Calculated properties

According to PET-OMAD-S (machine-learned potential), Ba8AuIn2 (C2/m) has a conventional cell volume of 920.0 Å³ and a number of atoms in the cell of 22.
At the LDA level, Co2Si2Zr (No. 139) shows a conventional cell volume of 128.1 Å³, a number of atoms in the cell of 10 and a volume per atom of 12.81 Å³.
According to GGA-PBEsol, Co4PtPd3 (R3m) has a conventional cell volume (hexagonal axes) of 307.4 Å³ and a number of formula units Z of 3.
According to r²SCAN+D3, Ba2H2KN (No. 164) has a conventional cell volume (6 atoms) of 138.7 Å³.
At the GGA-PBEsol level, wolframite-type indium orthoniobate shows a conventional cell volume of 144.7 Å³ and a number of atoms in the cell of 12.
At the r²SCAN+rVV10 level, Gd2CBr2 (R-3m) shows a conventional cell volume (hexagonal axes) of 364.8 Å³, a number of atoms in the cell of 15 and a volume per atom of 24.32 Å³.
According to LDA, AlAs2Ga (No. 26) has a conventional cell volume of 178.8 Å³ and a number of atoms in the cell of 8.
According to GGA-PBE, LaLiO4V (No. 129) has a conventional cell volume of 168.2 Å³, a number of atoms in the cell of 14 and a volume per atom of 12.01 Å³.
At the r²SCAN+rVV10 level, C6H14Cl2FeNO5 (No. 2) shows a conventional cell volume (Z = 2) of 590.4 Å³.
At the r²SCAN+rVV10 level, ZrAs2Se5 (C2/m) shows a conventional cell volume (Z = 4) of 788.8 Å³.
According to GGA-PBE, Au3NbSe4 (No. 215) has a conventional cell volume of 230.0 Å³ and a number of atoms in the cell of 8.
According to r²SCAN, CuGa6Pd2 (No. 164) has a conventional cell volume (Z = 1) of 151.2 Å³.
According to SevenNet-l3i5 (machine-learned potential), IrMnMoSi (No. 216) has a conventional cell volume (16 atoms) of 213.6 Å³ and a volume per atom of 13.35 Å³.
At the GGA-PBEsol level, BaPd2Si (P63/mmc) shows a conventional cell volume (8 atoms) of 176.5 Å³ and a volume per atom of 22.07 Å³.
According to r²SCAN+rVV10, As2MgSe6Zr (No. 146) has a conventional cell volume (hexagonal axes, Z = 3) of 726.0 Å³.
According to GGA-PBE, HoCdIO6 (P-31c) has a conventional cell volume of 245.3 Å³ and a number of atoms in the cell of 18.
According to r²SCAN, Li4N2Zn (No. 71) has a conventional cell volume of 181.9 Å³, a number of atoms in the cell of 14 and a volume per atom of 12.99 Å³.
At the r²SCAN+rVV10 level, Cl6GdNa3 (No. 148) shows a conventional cell volume (hexagonal axes) of 786.3 Å³ and a number of atoms in the cell of 30.
According to r²SCAN, O3SiSn (No. 148) has a conventional cell volume (hexagonal axes, 30 atoms) of 427.5 Å³.
At the GGA-PBEsol level, Nb11Ru (No. 71) shows a conventional cell volume of 408.7 Å³ and a number of atoms in the cell of 24.
At the GGA-PBEsol level, CrGeIr2 (No. 225) shows a conventional cell volume (16 atoms) of 221.8 Å³.
At the r²SCAN+rVV10 level, SrCa3Se4 (Cmmm) shows a conventional cell volume of 431.2 Å³ and a number of formula units Z of 2.
At the PET-OMat-S (machine-learned potential) level, CoEuMnP2 (No. 119) shows a conventional cell volume (Z = 2) of 155.5 Å³.
At the r²SCAN level, B2LaRh2 (No. 70) shows a conventional cell volume (Z = 8) of 604.0 Å³ and a volume per atom of 15.10 Å³.